DFT results

NaGeI3 (R3m) | DFT (LDA) | unit cell volume (hexagonal axes, 15 atoms) 578.3 Å³
ZrGeSeTe3 (No. 36) | r2SCAN+D3(BJ) | volume of the unit cell (24 atoms) 697.2 Å³ | volume per atom 29.05 Å³
Mg4La2PtLi (No. 6) | MACE-MPA-0 (machine-learned potential) | cell volume (8 atoms) 195.6 Å³
KTaO2(OH)2 (No. 40) | DFT-r2SCAN | unit-cell volume 346.9 Å³ | number of formula units Z 4 | volume per atom 10.84 Å³
La2NSeF (No. 12) | PET-MAD-S 1.6 (machine-learned potential) | cell volume 443.7 Å³ | number of atoms in the cell 20
delafossite AgAlO2 (R-3m) | SevenNet-0 (machine-learned potential) | cell volume V (hexagonal axes) 137.0 Å³ | number of atoms in the cell 12 | volume per atom 11.41 Å³
Y3ScRu6Ni2 (No. 160) | DFT-PBEsol | unit cell volume (hexagonal axes, Z = 3) 585.1 Å³
Ta3TiC2Pb2 (P3m1) | DFT-r2SCAN | unit cell volume 129.3 Å³ | number of formula units Z 1